1. P-3m1 PtSe2(0001) on Cmcm La3TaO7(110): r2SCAN+rVV10 (remark: this method failed a lab check: work of separation) work of separation 0.47 J/m2
2. cubic CdTe(110)/tetragonal InGaAs2(112) [zincblende (110)]: r2SCAN+rVV10 work of separation 0.441 J/m2, shortest interatomic distance across the interface 2.57 Å, interface dipole (ID) -0.0693 eV
3. Pm-3m SrHg(110) on Cmcm Al2TiO5(010): r2SCAN+rVV10 (remark: this method failed a lab check: work of separation) work of separation 1.09 J/m2
4. cubic NbRuSb(100)/orthorhombic OsAs2(101): r2SCAN+rVV10 work of separation 2.92 J/m2, shortest interatomic distance across the interface 2.40 Å, interface dipole (ID) -1.03 eV
5. cubic ThSe(100)/tetragonal NaMgAs(001): r2SCAN+rVV10 (remark: this method failed a lab check: work of separation) work of separation 0.86 J/m2
6. InSe(0001) (P6_3/mmc)/rhombohedral RbLaSe2(0001): r2SCAN+rVV10 work of separation 0.167 J/m2, shortest interatomic distance across the interface 3.34 Å, interface dipole (ID) 1.64 eV
7. tetragonal MgF2(101)/rhombohedral InGaZnO4(11-20): r2SCAN+rVV10 work of separation 0.58 J/m2, shortest interatomic distance across the interface 2.04 Å, interface dipole (ID) 0.22 eV
8. cubic YIr2(110)/orthorhombic LaRhO3(100): r2SCAN+rVV10 (remark: this method failed a lab check: work of separation) work of separation 3.45 J/m2
9. R-3m Ca2PI(10-14) on Pm-3m BaSnO3(110): r2SCAN+rVV10 work of separation 1.04 J/m2, shortest interatomic distance across the interface 1.73 Å, interface dipole (ID) -0.669 eV
10. tetragonal NbRu(101)/tetragonal Cu2ZnGeS4(001): r2SCAN+rVV10 (remark: this method failed a lab check: work of separation) work of separation 2.29 J/m2
11. Re(0001) on a NbC(001) substrate: r2SCAN+rVV10 work of separation 3.69 J/m2, min(W_sep, 2γ_metal) 3.69 J/m2, equilibrium contact angle 81.3 °, interlayer distance at the interface 1.54 Å
12. R-3m HgIn(11-20) on F-43m CdS(100): r2SCAN+rVV10 (remark: this method failed a lab check: work of separation) work of separation 0.91 J/m2
13. cubic Nb3Au(111)/trigonal Ge2Sb2Te5(0001): r2SCAN+rVV10 (remark: this method failed a lab check: work of separation) work of separation 2.72 J/m2
14. cubic LaB6(111)/cubic AlAs(110): r2SCAN+rVV10 (remark: this method failed a lab check: work of separation) work of separation 0.855 J/m2
15. cubic Fe3Al(100)/cubic La(110), lattice match 2: r2SCAN+rVV10 work of separation 2.75 J/m2, shortest interatomic distance across the interface 2.62 Å, work function of Fe3Al minus that of La 1.13 eV
16. I4/mmm WSi2(001) on Fm-3m NaF(100): r2SCAN+rVV10 (remark: this method failed a lab check: work of separation) work of separation 0.374 J/m2
17. Pb(111) on a B-terminated Ta2B(001) substrate: r2SCAN+rVV10 work of separation 1.62 J/m2, min(W_sep, 2γ_metal) 0.93 J/m2, equilibrium contact angle 0 °, interlayer distance at the interface 2.15 Å
18. TiSi2(021) (Cmcm)/trigonal CaI2(0001): r2SCAN+rVV10 (remark: this method failed a lab check: work of separation) work of separation 0.224 J/m2
19. tetragonal AgAlSe2(103)/tetragonal AgInS2(103), lattice match 4: r2SCAN+rVV10 work of separation 1.51 J/m2, shortest interatomic distance across the interface 2.26 Å, interfacial dipole step Δ_dip 0.53 eV
20. cubic NiAl(110)/trigonal BaZnO2(01-12): r2SCAN+rVV10 (remark: this method failed a lab check: work of separation) work of separation 1.49 J/m2
21. R3m InGaZnO4(11-20) on Pnnm FeAs2(010): r2SCAN+rVV10 work of separation 0.97 J/m2, shortest interatomic distance across the interface 1.77 Å, interface dipole (ID) -0.42 eV
22. trigonal Te(10-10)/orthorhombic As2SO6(001): r2SCAN+rVV10 work of separation 0.22 J/m2, shortest interatomic distance across the interface 3.17 Å, interface dipole (ID) -0.01 eV
23. Pnnm Pd2B(010) on P63/mmc Ru(0001), fit 2: r2SCAN+rVV10 work of separation 3.46 J/m2, shortest interatomic distance across the interface 2.10 Å, work function of Pd2B minus that of Ru -0.556 eV
24. tetragonal Zr3GeO8(103)/orthorhombic RuAl2(111): r2SCAN+rVV10 work of separation 2.68 J/m2, shortest interatomic distance across the interface 1.78 Å, interface dipole (ID) 0.110 eV